Crystal, Space group, System, Theory, Result
KLiZrSe3, P21/m, -, r²SCAN+rVV10, E_hull 11 meV per atom; crystal binding energy relative to isolated atoms 4.33 eV per atom; D_calc 4.05 g/cm3
ZnAlPSe, R3m, negative charge carriers (e⁻), r²SCAN with spin–orbit coupling, maximum S²σ/τ at 300 K 8.7 ×10¹⁰ W/(m K² s); maximum S²σ/τ at 600 K 30 ×10¹⁰ W/(m K² s); maximum S²σ/τ at 900 K 66 ×10¹⁰ W/(m K² s)